Calculated properties

| compound | space group | theory | result |
|---|---|---|---|
| C19H11NO2RuS | P-1 | r²SCAN+rVV10 | carbon 2p occupation number per atom 2.7; carbon 2p band centre (filled states only, valence band top at zero) -5.15 eV; oxygen 2p occupation number per atom 4.4; oxygen 2p band centre (filled states only, valence band top at zero) -6.59 eV; sulfur 3p occupation number per atom 4.2; sulfur 3p band centre (filled states only, valence band top at zero) -2.90 eV |
| CuAu2Br6 | P2_1/c | r²SCAN+rVV10 | copper 3d occupation number per atom 9.5; occupied Cu 3d band center relative to the Fermi level -2.78 eV; gold 5d occupation number per atom 9.5; occupied Au 5d band center relative to the Fermi level -3.69 eV; bromine 4p occupation number per atom 5.3; occupied Br 4p band center relative to the Fermi level -3.05 eV |
| La2Co2Al | C2/c | r2SCAN meta-GGA | lanthanum 5d occupation number per atom 2.4; occupied La 5d band center relative to the Fermi level -2.03 eV; lanthanum 4f occupation number per atom 0.2; occupied La 4f band center relative to the Fermi level -1.32 eV; cobalt 3d occupation number per atom 7.9; occupied Co 3d band center relative to the Fermi level -1.68 eV |
| VFe4Ga3 | Fmmm | r2SCAN meta-GGA | vanadium 3d occupation number per atom 3.9; occupied V 3d band center relative to the Fermi level -2.18 eV; iron 3d occupation number per atom 6.8; occupied Fe 3d band center relative to the Fermi level -2.55 eV; gallium 4s occupation number per atom 1.1; occupied Ga 4s band center relative to the Fermi level -7.74 eV |
| Zr2NbFe5B2 | P4/mbm | r2SCAN meta-GGA | zirconium 4d occupation number per atom 3.1; occupied Zr 4d band center relative to the Fermi level -2.46 eV; niobium 4d occupation number per atom 4.2; occupied Nb 4d band center relative to the Fermi level -2.58 eV; iron 3d occupation number per atom 6.9; occupied Fe 3d band center relative to the Fermi level -1.67 eV |
| ScZrZnAl | P4mm | r2SCAN meta-GGA | scandium 3d occupation number per atom 2.1; occupied Sc 3d band center relative to the Fermi level -1.89 eV; zirconium 4d occupation number per atom 3.4; occupied Zr 4d band center relative to the Fermi level -1.94 eV; zinc 3d occupation number per atom 9.9; occupied Zn 3d band center relative to the Fermi level -7.50 eV |
| PdZnInGa | Cm | r2SCAN meta-GGA | indium 5p occupation number per atom 2.2; occupied In 5p band center relative to the Fermi level -3.87 eV; gallium 4s occupation number per atom 1.3; occupied Ga 4s band center relative to the Fermi level -6.35 eV; gallium 4p occupation number per atom 2.3; occupied Ga 4p band center relative to the Fermi level -3.58 eV |
| C24H24MnN6O10 | P-1 | r²SCAN+rVV10 | carbon 2p occupation number per atom 2.6; carbon 2p band centre (filled states only, valence band top at zero) -5.93 eV; oxygen 2p occupation number per atom 4.6; oxygen 2p band centre (filled states only, valence band top at zero) -5.02 eV |
| Ag6Au5Sb | C2/m | r2SCAN meta-GGA | silver 4d occupation number per atom 9.9; occupied Ag 4d band center relative to the Fermi level -4.79 eV; gold 5d occupation number per atom 9.8; occupied Au 5d band center relative to the Fermi level -4.42 eV; antimony 5s occupation number per atom 1.8; occupied Sb 5s band center relative to the Fermi level -9.54 eV |
| Am(OH)3 | P6_3/m | r2SCAN meta-GGA | americium 6d occupation number per atom 1.1; americium 6d band centre (filled states only, valence band top at zero) -4.88 eV; americium 5f occupation number per atom 6.2; americium 5f band centre (filled states only, valence band top at zero) -0.55 eV; oxygen 2p occupation number per atom 4.9; oxygen 2p band centre (filled states only, valence band top at zero) -4.45 eV |
| Li2Ag4P6O18·2H2O | P-1 | r2SCAN meta-GGA | oxygen 2p occupation number per atom 4.9; oxygen 2p band centre (filled states only, valence band top at zero) -4.31 eV |
| LaY5In3 | P6_3/mcm | r2SCAN meta-GGA | indium 5s occupation number per atom 1.2; occupied In 5s band center relative to the Fermi level -5.59 eV; indium 5p occupation number per atom 2.6; occupied In 5p band center relative to the Fermi level -1.55 eV |
| LaCo2Si | P6_3/mmc | r2SCAN meta-GGA | lanthanum 5d occupation number per atom 2.2; occupied La 5d band center relative to the Fermi level -2.28 eV; lanthanum 4f occupation number per atom 0.2; occupied La 4f band center relative to the Fermi level -1.92 eV; cobalt 3d occupation number per atom 7.8; occupied Co 3d band center relative to the Fermi level -2.73 eV |
| AsSe (arsenic monoselenide) | P-3m1 | r²SCAN+rVV10 | arsenic 4s occupation number per atom 1.9; occupied As 4s band center relative to the Fermi level -11.05 eV; arsenic 4p occupation number per atom 2.9; selenium 4p occupation number per atom 4.3; occupied Se 4p band center relative to the Fermi level -3.74 eV |
| Cu3AuZn6 | P2_1/m | r2SCAN meta-GGA | copper 3d occupation number per atom 9.8; occupied Cu 3d band center relative to the Fermi level -3.33 eV; gold 5d occupation number per atom 9.8; occupied Au 5d band center relative to the Fermi level -5.30 eV; zinc 3d occupation number per atom 10; occupied Zn 3d band center relative to the Fermi level -7.83 eV |
| HoScO2Se | P2_1/m | r2SCAN meta-GGA | selenium 4p occupation number per atom 4.9; selenium 4p band centre (filled states only, valence band top at zero) -1.58 eV |